CoPdP [P4/nmm], (100) surface, 5.3 Å film by DFT-HSE06 => calculated band gap 0.0 eV
uranium arsenide [P6₃/mmc] by DFT-r2SCAN => calculated band gap 0.0 eV; vs experiment: UAs (Fm-3m): band gap 0 eV (a metal, no gap)